Simulation summary

Formula	Symmetry	System	Functional	S (900 K, doping 1e+18 cm⁻³) [uV/K]	S (900 K, doping 1e+19 cm⁻³) [uV/K]	S (900 K, doping 1e+20 cm⁻³) [uV/K]
SiO2	P6322	electrons	HSE06 with spin–orbit coupling	-564	-366	-180